First-principles data

crystal; symmetry; system; method; remark; result
Mo-Ni compound MoNi₂; Fd3̄m, cubic; -; DFT-PBEsol; -; "min. optical phonon freq. at Γ (imag. as negative) 110.1 1/cm; λep 0.314; electron mean free path at 300 K 2.727 nm"
TaZn₂Sb (tantalum zinc antimonide); I4̄m2, tetragonal; -; DFT-PBEsol; -; "min. optical phonon freq. at Γ (imag. as negative) 108.8 1/cm; phonon-limited in-plane resistivity ρab at 300 K 25.48 μΩ-cm; phonon resistivity ρph parallel to c at T = 300 K 48.41 μΩ-cm; λep 0.201; electron mean free path at 300 K 15.26 nm"
Mg-Ag-Al compound MgAg₂Al₂; C2/m, monoclinic; at 3 GPa; DFT-PBEsol; -; min. optical phonon freq. at Γ (imag. as negative) 69.61 1/cm
Al8P7As; F-43m; -; DFT (r2SCAN); -; "min. optical phonon freq. at Γ (imag. as negative) 97.71 1/cm; mean phonon thermal conductivity κph at a temperature of 300 K 60.53 W/m-K; Tr(κL)/3 at 300 K with zero isotopic mass variance 60.53 W/m-K"
ScBa₂O₃F; P4/nmm, tetragonal; -; DFT-PBEsol; -; min. optical phonon freq. at Γ (imag. as negative) 45.20 1/cm
ordered Cd₀.₂Zn₀.₈Se; R3m, rhombohedral; -2.25% biaxial strain in the (0001) plane; PET-MAD-S 1.6 (machine-learned potential); -; min. optical phonon freq. at Γ (imag. as negative) 30.29 1/cm
Ta₅NbN₆ (tantalum niobium nitride); P6̄, hexagonal; -; PET-OMAD-S (machine-learned potential); -; min. optical phonon freq. at Γ (imag. as negative) 152.2 1/cm
BaMgC₄ (barium magnesium carbide); Cmmm, orthorhombic; on the lattice of CaMgC4; DFT (r2SCAN); -; "min. optical phonon freq. at Γ (imag. as negative) -494.5 1/cm; direction-averaged optical dielectric constant 3.926; zero-frequency electronic refractive index (directional average) 1.981"
Ta-W-Pd compound TaWPd₂; P4mm, tetragonal; -; DFT-PBEsol; -; min. optical phonon freq. at Γ (imag. as negative) 85.79 1/cm
RbN₃ (rubidium nitride); R3̄m, rhombohedral; -; DFT-PBEsol; -; "min. optical phonon freq. at Γ (imag. as negative) 116.0 1/cm; direction-averaged optical dielectric constant 2.238; zero-frequency electronic refractive index (directional average) 1.496; refractive index difference ne − no 0.368"
ordered In₀.₆Ga₀.₄As₀.₈P₀.₂; R3m, rhombohedral; -; DFT-PBEsol; -; "min. optical phonon freq. at Γ (imag. as negative) 33.53 1/cm; mean phonon thermal conductivity κph at a temperature of 300 K 15.60 W/m-K; κph(300 K) perpendicular to the c axis 16.49 W/m-K; Tr(κL)/3 at 300 K with zero isotopic mass variance 15.69 W/m-K"
LaAgSeS; P3m1; -; HSEsol; -; min. optical phonon freq. at Γ (imag. as negative) 12.46 1/cm
HfTaNb₂N₄ (hafnium tantalum niobium nitride); P4mm, tetragonal; -; PET-OMat-S (machine-learned potential); -; min. optical phonon freq. at Γ (imag. as negative) 65.35 1/cm
ordered In₀.₅Ga₀.₅Se₀.₇₅Te₀.₂₅; Cm, monoclinic; +2% biaxial strain in the (100) plane, other dimensions held; rVV10; -; min. optical phonon freq. at Γ (imag. as negative) 40.16 1/cm
Mn2CoAl; F-43m; +3% biaxial strain in the (110) plane; DFT (r2SCAN); doubtful: the run may have ended in a false, metastable or unconverged electronic or spin state; min. optical phonon freq. at Γ (imag. as negative) 128.8 1/cm
Mn-In compound MnIn₁₂; Im3̄, cubic; -; DFT (r2SCAN); -; min. optical phonon freq. at Γ (imag. as negative) 43.99 1/cm
Re-Ga compound Re₃Ga; Fm3̄m, cubic; -; DFT (LDA); -; min. optical phonon freq. at Γ (imag. as negative) 70.56 1/cm
Mg-Au-In compound MgAuIn; F4̄3m, cubic; -; SevenNet-l3i5 (machine-learned potential); -; min. optical phonon freq. at Γ (imag. as negative) 110.1 1/cm
B20 NiSi; P213; -3% biaxial strain in the (001) plane, other dimensions held; DFT-PBEsol; -; min. optical phonon freq. at Γ (imag. as negative) 110.2 1/cm
Li₄HF₃; Pm3̄m, cubic; -; DFT-PBEsol; -; "min. optical phonon freq. at Γ (imag. as negative) 236.6 1/cm; direction-averaged optical dielectric constant 2.357; zero-frequency electronic refractive index (directional average) 1.535; refractive index difference ne − no 0.000"
ordered PbHg₂Se₁.₅S₁.₅; P1, triclinic; +3% biaxial strain in the (001) plane; DFT (r2SCAN); -; "min. optical phonon freq. at Γ (imag. as negative) 15.08 1/cm; direction-averaged optical dielectric constant 8.163; zero-frequency electronic refractive index (directional average) 2.857"
Ni₂B (nickel boride); I4/mcm, tetragonal; at 3 GPa; DFT (r2SCAN); -; min. optical phonon freq. at Γ (imag. as negative) 164.8 1/cm
Mg₂C₃ (magnesium carbide); Pnnm, orthorhombic; -3.6% biaxial strain in the (001) plane, other dimensions held; DFT (r2SCAN); -; "min. optical phonon freq. at Γ (imag. as negative) 97.53 1/cm; direction-averaged optical dielectric constant 5.208; zero-frequency electronic refractive index (directional average) 2.282"
HfScB4; P6/mmm; -; DFT-PBEsol; -; "min. optical phonon freq. at Γ (imag. as negative) 224.7 1/cm; phonon-limited in-plane resistivity ρab at 300 K 6.579 μΩ-cm; λep 0.245; electron mean free path at 300 K 18.68 nm"